crystal, symmetry, functional, electronic density of states N(EF) with SO coupling [per eV per atom], spin-orbit-corrected cohesive energy E_coh [eV per atom]
orthorhombic Ta₆NbFe₅, "Immm, orthorhombic", r2SCAN meta-GGA, 0.77, 6.21